Simulation summary

At the PBEsol+DMFT level, TiSn2NbSe8 in P3m1 shows a largest lasting moment of a d shell in the paramagnet of 0.270 μB, a largest instantaneous moment of a d shell of 1.722 μB and a mass enhancement of the quasiparticles of 1.185.

According to r2SCAN+U, Sr₃Ni₂O₅ in Immm (at 300 K) has a lattice thermal conductivity (a) of 5.6 W/(m K), a lattice thermal conductivity (b) of 9.6 W/(m K) and a lattice thermal conductivity (c) of 6.0 W/(m K).

According to r2SCAN meta-GGA, NbCu₂Al₃ in P4/mmm has a density of states within about 0.2 eV of the Fermi level of 0.350 states/eV per atom, a Drude plasma energy (mean over directions) of 5.006 eV, a Drude plasma energy (in the basal plane) of 5.144 eV, a Drude plasma energy (along c) of 4.719 eV, a resistivity times mean free path, ρλ (mean over directions) of 13.05 10⁻¹⁶ Ω m² and a resistivity times mean free path, ρλ (in the basal plane) of 12.13 10⁻¹⁶ Ω m².

According to r2SCAN+SOC, Ni₅SnSb in P4/mmm has a volume of 13.9 Å³ per atom.

At the r2SCAN meta-GGA level, CuZr4S8 in F-43m shows a field gradient Vzz (Cu) of 0.00 ×10²¹ V/m², a field gradient Vzz (Zr) of 1.57 ×10²¹ V/m², a field gradient's asymmetry (Zr) of 0.00, a quadrupole coupling size (Zr) of 6.69 MHz and a highest NQR line (Zr) of 2.01 MHz.

According to r2SCAN + spin-orbit coupling, HgCd₃O₄ in Pmn2₁ (remark: The undoped crystal's own electrons and holes change the coefficient by 10 μV/K or more up to 10²⁰ per cm³ at 300 K, up to 10²⁰ at 600 K and up to 10²¹ at 900 K, and the second set's often at heavier doping and lower temperature too. Those values, of which some even have their sign reversed, hang on the gap, and on giving electrons and holes the same relaxation time. r2SCAN usually makes a gap too narrow. HSE06 gives these bands a gap of 0.56 eV) has a undoped Seebeck coefficient (300 K) of -83 μV/K, a undoped Seebeck coefficient (600 K) of -69 μV/K and a undoped Seebeck coefficient (900 K) of -67 μV/K.

According to r2SCAN meta-GGA, WNiB₂ in Pnma has a density of 12.07 g/cm³, an energy above competing phases of 32 meV/atom, a cohesive energy of 6.59 eV/atom and a states at Fermi level of 0.22 per eV per atom.

According to r2SCAN, for the best-conducting or the mean polarisation, Mg₂CoH₆ in P4₂/mnm has an energy of the lowest plasmon for the best-conducting or the mean polarisation of 1.38 eV.

At the r2SCAN+rVV10 level, amorphous 78SiO₂-22ZrO₂ (mol%) (remark: a learned potential made the glass) shows a mean Born charge (O) of -1.78 e, a mean Born charge (Si) of 3.35 e and a mean Born charge (Zr) of 4.30 e.

According to r2SCAN+rVV10, ThMnPo3 in Cmcm has a bulk modulus of 53 GPa.

At the r2SCAN meta-GGA level, BaBiBO₄ (barium bismuth oxyborate) in P2₁/m (at 600 K) shows a cubic forces at classical thermal displacements percent of harmonic of 19, a four phonon percent of heat carrying phonons scattering of 26 and a tunnelling percent of conductivity of 26.

At the r2SCAN+rVV10 level, NH₄Cl (ammonium chloride) in P6₃mc shows a formation energy of -0.67 eV per atom. Measurements on NH4Cl (solid, Pm-3m) find a formation enthalpy of -315.4 kJ/mol (298 K).